Calculated properties

r2SCAN + spin-orbit coupling gives tetragonal MgMn2AuN (P4/mmm) a magnetic anisotropy constant K of 2.92 MJ/m³ and an anisotropy energy E_ani of 0.63 meV per magnetic atom.